Calculated properties

Task: estimate the r²SCAN result for Ca2Ni3PtSb4 (space group P-4m2, tetragonal).
Answer: D(E_F) with spin-orbit interaction 0.51 per eV per atom

Q: What does r²SCAN give for ScHfTi2As2 (space group I4mm)?
A: The D(E_F) with spin-orbit interaction is 0.42 per eV per atom.

Q: What does r²SCAN give for IrRh4Ti5 (space group P4/mmm, tetragonal)?
A: The D(E_F) with spin-orbit interaction is 0.86 per eV per atom and the cohesive energy including spin-orbit coupling is 5.88 eV/atom.

Task: estimate the r²SCAN result for AuGe2P4Si (space group Fmm2, orthorhombic).
Answer: D(E_F) with spin-orbit interaction 0.18 per eV per atom

Task: estimate the r²SCAN result for Pd9SnTa2 (space group P4/mmm, tetragonal).
Answer: D(E_F) with spin-orbit interaction 0.55 per eV per atom

Q: What does r²SCAN give for Fe5V6W (space group Immm, orthorhombic)?
A: The D(E_F) with spin-orbit interaction is 0.77 per eV per atom and the cohesive energy including spin-orbit coupling is 4.91 eV/atom.

Task: estimate the r²SCAN result for Al4AuIrY2 (space group Amm2, orthorhombic).
Answer: D(E_F) with spin-orbit interaction 0.36 per eV per atom

Task: estimate the r²SCAN result for AlPt5Sc4 (space group P4/mmm, tetragonal).
Answer: D(E_F) with spin-orbit interaction 0.39 per eV per atom and cohesive energy including spin-orbit coupling 5.75 eV/atom